Simulation summary

CrCs<sub>4</sub>GeBr<sub>12</sub> (space group R-3m) by PBEsol → unit-cell volume (hexagonal axes, 54 atoms) 1775 Å³
MoHfN<sub>2</sub> (space group P-6m2) by PET-OMat-S (machine-learned potential) → unit-cell volume 43.70 Å³, number of formula units Z 1, volume per atom 10.93 Å³
CdNa<sub>2</sub>O<sub>2</sub> (space group Pbcn) by r2SCAN → unit-cell volume 291.2 Å³, number of formula units Z 4, volume per atom 14.56 Å³
AgLi<sub>2</sub>AsS<sub>4</sub> (space group I-42m) by r2SCAN → unit-cell volume 333.5 Å³, number of formula units Z 2
CuAg<sub>2</sub>PTe<sub>4</sub> (space group I-4) by PET-MAD-S 1.6 (machine-learned potential) → unit-cell volume (Z = 2) 459.8 Å³, volume per atom 28.74 Å³
CaSrF<sub>4</sub> (space group R-3m) by PBE → unit-cell volume (hexagonal axes) 276.7 Å³, number of atoms in the cell 18, volume per atom 15.37 Å³
Ca<sub>3</sub>NaSbO<sub>6</sub> (space group R-3c) by r2SCAN → unit-cell volume (hexagonal axes, 66 atoms) 855.4 Å³
rock salt LaP by PBE+rVV10L → unit-cell volume (Z = 4) 218.8 Å³